Calculated properties

1. La2CoNi (P-3m1), 1 + 1 superlattice: HSE06 D(E) averaged from about 0.4 eV below to about 0.4 eV above E$_{F}$ 0.490 states/eV per atom
2. orthorhombic Y$_{2}$Ni$_{5}$Si$_{3}$ (Ibam): r2SCAN Y-site V$_{zz}$ 0.98 ×10²¹ V/m², η$_{Q}$(Y) 0.58
3. Ca2RuIr3Si4 (P-4m2), Sr substituting for Ca, 1 in 8: HSE06 substitution energy 0.5 eV
4. Sc2HfZnN (P4/mmm): r2SCAN energy width ΔE of the hyperbolic window 0.05 eV, average interband ε₂ between 800 and 2500 nm 9.8
5. KNpO2(NO3)3 (C2/c): r²SCAN shifted to the HSE06 gap n (λ = 589 nm, E at 29° to a) 1.57, refractive index n for 589 nm light polarised at 55° to the c axis 1.72, refractive index at 589 nm for light polarized along b 1.74
6. spinel ZnIn2O4 (Fd-3m), at 600 K: r2SCAN cubic anharmonic force as a percentage of the harmonic force at classical thermal displacements 24, four-phonon scattering as a percentage of all scattering of heat-carrying phonons 10, 100 × κ$_{C}$/(κ$_{P}$ + κ$_{C}$) 6
7. triclinic BaSrYWO$_{6}$ (P$\bar{1}$): HSE06 calculated lowest direct bandgap 1.24 eV
8. tetragonal V$_{14}$MoRh (P4/mmm): r2SCAN incompressibility 195 GPa
9. cubic MgHg$_{3}$S$_{4}$ (P$\bar{4}$3m): PBEsol elastic constant C$_{44}$ 24.01 GPa, Voigt-Reuss-Hill Poisson ratio ν$_{VRH}$ 0.377, longitudinal sound velocity v$_{l}$ (polycrystalline) 3.567 km s⁻¹, polycrystalline transverse sound velocity 1.587 km s⁻¹, Debye temperature from elastic wave velocities 183.0 K
10. half-Heusler ThPtSn, (100) slab, ThSn termination above Pt, from the bulk band edges: HSE06 surface electron affinity χ 3.0 eV
11. tetragonal Mn$_{2}$ZrS$_{4}$ (P4$_{1}$22): r2SCAN root-mean-square displacement of Mn along one axis at 0 K 0.051 Å, root-mean-square displacement of Zr along one axis at 0 K 0.043 Å, root-mean-square displacement of S along one axis at 0 K 0.053 Å
12. tetragonal Sr$_{2}$Au$_{3}$ZnIn$_{4}$ (P$\bar{4}$m2): r2SCAN In 5p orbital occupancy per atom 2.6, normalized first moment of the occupied In 5p projected density of states about E$_{F}$ -2.63 eV
13. Cu2CdGeSeS3 (Cm), Fe on Cu's site, in the growth that favours it most: r²SCAN with HSE06 band edges (remark: further charges may be stable) formation energy with the Fermi level at midgap 0.48 eV
14. orthorhombic ZnBeSe$_{2}$ (Pmc2$_{1}$), (010) slab, Se termination above Be, from the bulk band edges: HSE06 surface electron affinity χ 2.9 eV
15. tetragonal YSc(AsO$_{4}$)$_{2}$ (I$\bar{4}$m2): r2SCAN (remark: signs depend on the cell's orientation) ionic Pockels coefficient r13 1.33 pm/V, ionic Pockels coefficient r51 1.19 pm/V
16. hexagonal Hf$_{2}$Zr$_{6}$Fe (P$\bar{6}$2m): r²SCAN+SOC anisotropy energy E$_{ani}$ -0.11 meV per magnetic atom